| compound | symmetry | case | theory | remark | substitution energy [eV] |
|---|---|---|---|---|---|
| Pt2In3 | P-3m1 | Cu substituting for In (6-fold site), 1 in 18 | MACE-MPA-0 (machine-learned potential) | - | 0.56 |
| tetragonal Sc₅ZrAu₄ | P4/mmm, No. 123 | Ag_Au defect (site 2 of 2), 1 in 16 | rev-vdW-DF2 | doubtful: it includes the strain energy of another functional's geometry | 1.08 |